Calculated properties

When the (111) tetragonal Pt2NiAl surface (space group #123) is calculated with r2SCAN+rVV10, the E_vac − EF is 5.0 eV.
When a Mg interstitial (Mg(i)) in monoclinic MgRuO4 (space group #13) is calculated with DFT (r2SCAN) (remark: may include the filling of a band), the binding energy (BE) of one additional Mg atom is 5.01 eV and the single-Mg insertion potential is 2.51 V.
When amorphous W79B21 is calculated with DFT (r2SCAN) (remark: a learned potential made the glass; this method failed its lab check), the total thermal conductivity at room temperature is 5.22 W/(m·K), the ke (T = 300 K) is 4.64 W/(m·K) and the κL(300 K) is 0.58 W/(m·K).
When monoclinic C3H8Cl4N2O2W (space group #14) is calculated with r2SCAN+rVV10, the per-atom electron population of the occupied C(2p) states is 2.6, the occupied C 2p band center relative to the valence band maximum is -4.91 eV, the per-atom electron population of the occupied O(2p) states is 4.6, the occupied O 2p band center relative to the valence band maximum is -3.51 eV, the per-atom electron population of the occupied Cl(3p) states is 5.3 and the occupied Cl 3p band center relative to the valence band maximum is -2.34 eV.
When mobile electrons in monoclinic Ca2SnO2S2 (space group #12) is calculated with HSE06 + SOC, the maximum PF/τ at room temperature is 13 ×10¹⁰ W/(m K² s), the maximum PF/τ at 600 K is 26 ×10¹⁰ W/(m K² s) and the maximum PF/τ at 900 K is 39 ×10¹⁰ W/(m K² s).
We ran DFT (r2SCAN) on tetragonal Ba2InO3Br (space group #129) and found that its conduction-band effective mass is 0.38 m0.
When the (20-1) surface of Ba2Sb2O2Se3 (space group C2/m) (ending in Se over Sb) is calculated with r2SCAN+rVV10, the surface energy per unit area is 0.4 J/m².
We ran DFT (r2SCAN) on monoclinic ZrCo3Ge2 (space group #12) and found that its average volume per atom is 14 Å^3/atom.